Simulation summary

ZnAlSbTe [P3m1]; HSE; cell volume V 351.0 Å³; number of formula units Z 3
CsOsWO6 [Imma]; r²SCAN+U; cell volume V (Z = 4) 541.4 Å³